crystal; space group; system; theory; result
(Sb0.75Y0.25)2S3; #62; randomly substituted solid solution; HSE06; energy gap to the conduction band edge at the zone-boundary point k = (0, 0, 0.5) 2.21 eV
GaAlSb (24.4% Ga); #216; randomly substituted solid solution; HSE06; "band gap from the valence band maximum to the conduction band edge at L 1.66 eV; separation between the VBM and the conduction-band edge close to wave vector (0.39, 0.39, 0.39) 1.70 eV"
Mo0.857W0.143Se2; #160; randomly substituted solid solution; HSE06; separation between the VBM and the conduction-band edge close to wave vector (0.33, 0.33, 0.25) 1.52 eV
ZnSi(As0.375P0.625)2; #122; randomly substituted solid solution; HSE06; separation between the VBM and the conduction-band edge close to wave vector (0.07, 0, 1) 2.02 eV